Calculated properties

Within MS0, V₂Cr₃ (space group I4/mmm, tetragonal) is found to have a unit cell volume of 118.8 Å³ and a number of formula units Z of 2.
Within PBEsol, TaNb₂WMo₄ (space group P2/m, monoclinic) is found to have a cell volume (8 atoms) of 128.8 Å³.
CuAlTe2 (space group Ama2) was studied in PBEsol, where its volume of the unit cell (32 atoms) equals 862.8 Å³.
Within r²SCAN, TiTa₃Se₂ (space group P4mm, tetragonal) is found to have a conventional cell volume of 115.4 Å³, a number of atoms in the cell of 6 and a volume per atom of 19.24 Å³.
Co2TiCu2 (space group R-3m) was studied in SevenNet-0 (machine-learned potential), where its unit cell volume (hexagonal axes, Z = 3) equals 186.8 Å³.
Within r²SCAN, HfVIr (space group Imma) is found to have a cell volume V (Z = 4) of 193.4 Å³.
Within PBEsol, Pt₂NBr (space group P4̄m2, tetragonal) is found to have a volume of the unit cell of 64.55 Å³ and a number of formula units Z of 1.
Within r²SCAN, SrCu₂In₅ (space group C2/m, monoclinic) is found to have a unit cell volume of 367.2 Å³, a number of formula units Z of 2 and a volume per atom of 22.95 Å³.
PbSi3Ge4 (space group P-43m) was studied in PET-OMAD-S (machine-learned potential), where its unit-cell volume (8 atoms) equals 187.3 Å³.
TaV₆Mo₅ (space group Cmmm, orthorhombic) was studied in r²SCAN, where its unit cell volume (Z = 2) equals 348.0 Å³.
Within SCAN, K₂PtC₂ (space group P3̄m1, trigonal) is found to have a conventional cell volume (5 atoms) of 117.8 Å³.
Within r²SCAN, Ca₃Rh₄Ge₄ (space group I4̄3m, cubic) is found to have a conventional cell volume of 432.3 Å³ and a number of formula units Z of 2.
Within r²SCAN, Ba₂SrY₂Cu₂PtO₁₀ (space group C2/m, monoclinic) is found to have a unit cell volume of 504.4 Å³ and a number of atoms in the cell of 36.
Within PET-OMat-S (machine-learned potential), NiAs-type AlP (space group P6₃/mmc, hexagonal) is found to have a conventional cell volume (Z = 2) of 64.67 Å³.
Within r²SCAN, Fe₇Co₂₄Sb (space group Pm3̄m, cubic) is found to have a unit cell volume (32 atoms) of 361.3 Å³ and a volume per atom of 11.29 Å³.
Within LDA, PbGeCSe (space group R3m) is found to have a unit-cell volume (hexagonal axes) of 232.6 Å³ and a number of atoms in the cell of 12.